First-principles data

ensemble Monte Carlo (on r2SCAN's valleys corrected by HSE06) gives cadmium tin phosphide in Pna2<sub>1</sub> (bands: hse06, direction: fastest, kelvin: 300, field: 20, length: 50) a peak drift velocity v<sub>p</sub> of electrons of 2.30 10⁷ cm/s, a drop in electron drift velocity from its peak to its value at twice the peak field of 33 %, an electron drift velocity at 20 kV/cm of 1.53 10⁷ cm/s and an electron ⟨v⟩ over the first 50 nm travelled at F = 20 kV/cm of 2.28 10⁷ cm/s.
ensemble Monte Carlo (on r2SCAN's valleys corrected by HSE06) gives Ba<sub>2</sub>CdAs<sub>2</sub> in Cmc2<sub>1</sub> a peak drift velocity v<sub>p</sub> of electrons of 1.10 10⁷ cm/s, an applied field needed to bring electrons to 90% of their highest drift velocity of 18 kV/cm, a longitudinal electron mobility (∥ E, Monte Carlo) of 630 cm2/V·s and an electron ⟨v⟩ over the first 50 nm travelled at F = 100 kV/cm of 2.09 10⁷ cm/s.